First-principles data

Within PET-OMAD-S (machine-learned potential), Na3Bi in Fm-3m is found to have a volume of the conventional unit cell of 440.0 Å³, a number of atoms in the cell of 16 and a volume per atom of 27.50 Å³.

Within r2SCAN, lead sulphide in No. 63 is found to have a volume of the conventional unit cell of 213.5 Å³, a number of formula units Z of 4 and a volume per atom of 26.69 Å³.

Within PET-MAD-S 1.6+D3(BJ) (machine-learned potential), AlGaIn₂P₄ in No. 160 is found to have a volume of the conventional unit cell (hexagonal axes) of 543.8 Å³, a number of formula units Z of 3 and a volume per atom of 22.66 Å³.

Within PBEsol, AlCu₆Rh in No. 187 is found to have a volume of the conventional unit cell of 95.79 Å³ and a number of formula units Z of 1.

Within PBEsol, AgIS₄ in No. 88 is found to have a volume of the conventional unit cell (24 atoms) of 633.0 Å³.

Within rev-vdW-DF2, CoFeSeTe in No. 25 is found to have a volume of the conventional unit cell of 78.22 Å³, a number of formula units Z of 1 and a volume per atom of 19.56 Å³.

HfRh in No. 63 was studied in r2SCAN, where its volume of the conventional unit cell equals 140.3 Å³, its number of formula units Z equals 4 and its volume per atom equals 17.54 Å³.

Within r2SCAN, In₂NY₆ in No. 225 is found to have a volume of the conventional unit cell (Z = 4) of 916.9 Å³ and a volume per atom of 25.47 Å³.

Al₆Co₃PtRu₂ in No. 123 was studied in HISS (remark: doubtful), where its volume of the conventional unit cell equals 156.7 Å³ and its number of atoms in the cell equals 12.

Within PET-OMat-S (machine-learned potential), SeTeZr in No. 24 is found to have a volume of the conventional unit cell of 458.4 Å³ and a number of atoms in the cell of 12.

AuBiO₂ in No. 11 was studied in r2SCAN, where its volume of the conventional unit cell (Z = 2) equals 140.2 Å³.

Within PET-MAD-S 1.6 (machine-learned potential), GaIrSc in No. 62 is found to have a volume of the conventional unit cell (Z = 4) of 203.5 Å³.

AgCl₆Cs₂Tl in No. 123 was studied in PBEsol, where its volume of the conventional unit cell equals 290.3 Å³ and its number of formula units Z equals 1.

ScLuAl2O6 in I-42m was studied in SevenNet-l3i5 (machine-learned potential), where its volume of the conventional unit cell (20 atoms) equals 195.5 Å³.

Within r2SCAN, Cd₂O₆PaSc in No. 146 is found to have a volume of the conventional unit cell (hexagonal axes, Z = 3) of 407.7 Å³.

Within r2SCAN, Ti4VCo5 in P4/mmm is found to have a volume of the conventional unit cell of 130.8 Å³, a number of atoms in the cell of 10 and a volume per atom of 13.08 Å³.

D022 titanium trialuminide in No. 139 was studied in LDA, where its volume of the conventional unit cell (Z = 2) equals 121.2 Å³.

MoNiSi in No. 216 was studied in rSCAN, where its volume of the conventional unit cell (12 atoms) equals 173.2 Å³.

aluminium bromide in No. 14 was studied in revTPSS (remark: it relaxed far from the starting structure), where its volume of the conventional unit cell equals 845.4 Å³, its number of formula units Z equals 4 and its volume per atom equals 52.84 Å³.

Within LDA, Ba₂OP₂Sr₂ in No. 139 is found to have a volume of the conventional unit cell of 373.6 Å³ and a number of formula units Z of 2.

Within LDA, La₂NSc₂Sn₂ in No. 139 is found to have a volume of the conventional unit cell of 325.3 Å³ and a number of formula units Z of 2.

Within PBEsol, sodium lanthanum titanate in No. 123 is found to have a volume of the conventional unit cell (10 atoms) of 115.6 Å³ and a volume per atom of 11.56 Å³.

USi3 in Pm-3m was studied in LDA+SOC, where its volume of the conventional unit cell equals 62.56 Å³ and its number of atoms in the cell equals 4.

Y2Ir2Si in C2/c was studied in r2SCAN, where its volume of the conventional unit cell equals 394.4 Å³, its number of atoms in the cell equals 20 and its volume per atom equals 19.72 Å³.